Within r²SCAN+rVV10, amorphous Si42C41H17 at 1.916 g/cm³ (remark: a learned potential made the glass; this method failed its lab check; its conductivities tend to be low) is found to have a harmonic (Allen-Feldman) thermal conductivity at 600 K of 0.909 W/m·K. Within r²SCAN+rVV10, a-Al–Ta–Ti–O (13.1 at.% Al, 12.1 at.% Ta, 8.4 at.% Ti and 66.5 at.% O) (remark: a learned potential made the glass; this method failed its lab check; its conductivities tend to be low) is found to have a harmonic (Allen-Feldman) thermal conductivity at 100 K of 0.401 W/m·K, a harmonic (Allen-Feldman) thermal conductivity at 150 K of 0.581 W/m·K, a harmonic (Allen-Feldman) thermal conductivity at 200 K of 0.716 W/m·K, a harmonic (Allen-Feldman) thermal conductivity at 250 K of 0.816 W/m·K, a harmonic (Allen-Feldman) thermal conductivity at 400 K of 0.988 W/m·K and a harmonic (Allen-Feldman) thermal conductivity at 500 K of 1.05 W/m·K. a-Hf–Sc–Si–Al–O–N (21 at.% Hf, 9.7 at.% Sc, 6.9 at.% Si, 2.8 at.% Al, 29.8 at.% O and 29.8 at.% N) was studied in r²SCAN+rVV10 (remark: a learned potential made the glass; this method failed its lab check; its conductivities tend to be low), where its harmonic (Allen-Feldman) thermal conductivity at 600 K equals 0.933 W/m·K. a-SiN0.099 (ρ = 2.351 g/cm³) was studied in r²SCAN+rVV10 (remark: a learned potential made the glass; this method failed its lab check; its conductivities tend to be low), where its harmonic (Allen-Feldman) thermal conductivity at 100 K equals 0.456 W/m·K, its harmonic (Allen-Feldman) thermal conductivity at 150 K equals 0.600 W/m·K, its harmonic (Allen-Feldman) thermal conductivity at 200 K equals 0.682 W/m·K, its harmonic (Allen-Feldman) thermal conductivity at 250 K equals 0.730 W/m·K, its harmonic (Allen-Feldman) thermal conductivity at 400 K equals 0.793 W/m·K and its harmonic (Allen-Feldman) thermal conductivity at 500 K equals 0.809 W/m·K. Within r²SCAN+rVV10, a-Ga–Mg–O (30.1 at.% Ga, 12.3 at.% Mg and 57.5 at.% O) (remark: a learned potential made the glass; this method failed its lab check; its conductivities tend to be low) is found to have a harmonic (Allen-Feldman) thermal conductivity at 100 K of 0.524 W/m·K, a harmonic (Allen-Feldman) thermal conductivity at 150 K of 0.718 W/m·K, a harmonic (Allen-Feldman) thermal conductivity at 200 K of 0.845 W/m·K, a harmonic (Allen-Feldman) thermal conductivity at 250 K of 0.932 W/m·K, a harmonic (Allen-Feldman) thermal conductivity at 400 K of 1.07 W/m·K and a harmonic (Allen-Feldman) thermal conductivity at 500 K of 1.11 W/m·K. a-SbTe (atomic ratio Sb:Te = 31:69) was studied in r²SCAN+rVV10 (remark: a learned potential made the glass; this method failed its lab check; its conductivities tend to be low), where its harmonic (Allen-Feldman) thermal conductivity at 100 K equals 0.151 W/m·K, its harmonic (Allen-Feldman) thermal conductivity at 150 K equals 0.157 W/m·K, its harmonic (Allen-Feldman) thermal conductivity at 200 K equals 0.160 W/m·K, its harmonic (Allen-Feldman) thermal conductivity at 250 K equals 0.161 W/m·K, its harmonic (Allen-Feldman) thermal conductivity at 400 K equals 0.162 W/m·K and its harmonic (Allen-Feldman) thermal conductivity at 500 K equals 0.163 W/m·K. Within r²SCAN+rVV10, a-AsSeS (atomic ratio As:Se:S = 33:43:24) (remark: a learned potential made the glass; this method failed its lab check; its conductivities tend to be low) is found to have a harmonic (Allen-Feldman) thermal conductivity at 100 K of 0.134 W/m·K, a harmonic (Allen-Feldman) thermal conductivity at 150 K of 0.142 W/m·K, a harmonic (Allen-Feldman) thermal conductivity at 200 K of 0.145 W/m·K, a harmonic (Allen-Feldman) thermal conductivity at 250 K of 0.147 W/m·K, a harmonic (Allen-Feldman) thermal conductivity at 400 K of 0.149 W/m·K and a harmonic (Allen-Feldman) thermal conductivity at 500 K of 0.149 W/m·K. Within r²SCAN+rVV10, a-Hf–Ti–Zr–Sc–O (16.7 at.% Hf, 7.8 at.% Ti, 5.4 at.% Zr, 4.1 at.% Sc and 66 at.% O) (remark: a learned potential made the glass; this method failed its lab check; its conductivities tend to be low) is found to have a harmonic (Allen-Feldman) thermal conductivity at 600 K of 1.07 W/m·K. Within r²SCAN+rVV10, a-Al–Sc–O–N (35.1 at.% Al, 8.8 at.% Sc, 36.4 at.% O and 19.6 at.% N) (remark: a learned potential made the glass; this method failed its lab check; its conductivities tend to be low) is found to have a harmonic (Allen-Feldman) thermal conductivity at 100 K of 0.559 W/m·K, a harmonic (Allen-Feldman) thermal conductivity at 150 K of 0.882 W/m·K, a harmonic (Allen-Feldman) thermal conductivity at 200 K of 1.13 W/m·K, a harmonic (Allen-Feldman) thermal conductivity at 250 K of 1.30 W/m·K, a harmonic (Allen-Feldman) thermal conductivity at 400 K of 1.59 W/m·K and a harmonic (Allen-Feldman) thermal conductivity at 500 K of 1.69 W/m·K. Within r²SCAN+rVV10, a-InSeS (atomic ratio In:Se:S = 15:66:19) (remark: a learned potential made the glass; this method failed its lab check; its conductivities tend to be low) is found to have a harmonic (Allen-Feldman) thermal conductivity at 600 K of 0.147 W/m·K. Within r²SCAN+rVV10, a-Sn–In–Zr–Ga–O (10.5 at.% Sn, 10.1 at.% In, 9 at.% Zr, 6.5 at.% Ga and 63.9 at.% O) (remark: a learned potential made the glass; this method failed its lab check; its conductivities tend to be low) is found to have a harmonic (Allen-Feldman) thermal conductivity at 600 K of 1.01 W/m·K. a-GeAsTeS (atomic ratio Ge:As:Te:S = 18:5:40:37) was studied in r²SCAN+rVV10 (remark: a learned potential made the glass; the alloy has partly unmixed; this method failed its lab check; its conductivities tend to be low), where its harmonic (Allen-Feldman) thermal conductivity at 600 K equals 0.136 W/m·K. amorphous Al66Nb27Hf7 oxide was studied in r²SCAN+rVV10 (remark: a learned potential made the glass; this method failed its lab check; its conductivities tend to be low), where its harmonic (Allen-Feldman) thermal conductivity at 100 K equals 0.459 W/m·K, its harmonic (Allen-Feldman) thermal conductivity at 150 K equals 0.703 W/m·K, its harmonic (Allen-Feldman) thermal conductivity at 200 K equals 0.891 W/m·K, its harmonic (Allen-Feldman) thermal conductivity at 250 K equals 1.03 W/m·K, its harmonic (Allen-Feldman) thermal conductivity at 400 K equals 1.27 W/m·K and its harmonic (Allen-Feldman) thermal conductivity at 500 K equals 1.35 W/m·K. a-Hf–Ti–O (31.3 at.% Hf, 2 at.% Ti and 66.7 at.% O) was studied in r²SCAN+rVV10 (remark: a learned potential made the glass; this method failed its lab check; its conductivities tend to be low), where its harmonic (Allen-Feldman) thermal conductivity at 600 K equals 0.998 W/m·K. Within r²SCAN+rVV10, amorphous Ti88Al12 oxide (remark: a learned potential made the glass; this method failed its lab check; its conductivities tend to be low) is found to have a harmonic (Allen-Feldman) thermal conductivity at 600 K of 1.48 W/m·K. Within r²SCAN+rVV10, a-Zr–Ta–O (20.1 at.% Zr, 11.3 at.% Ta and 68.6 at.% O) (remark: a learned potential made the glass; this method failed its lab check; its conductivities tend to be low) is found to have a harmonic (Allen-Feldman) thermal conductivity at 100 K of 0.423 W/m·K, a harmonic (Allen-Feldman) thermal conductivity at 150 K of 0.599 W/m·K, a harmonic (Allen-Feldman) thermal conductivity at 200 K of 0.729 W/m·K, a harmonic (Allen-Feldman) thermal conductivity at 250 K of 0.823 W/m·K, a harmonic (Allen-Feldman) thermal conductivity at 400 K of 0.977 W/m·K and a harmonic (Allen-Feldman) thermal conductivity at 500 K of 1.02 W/m·K.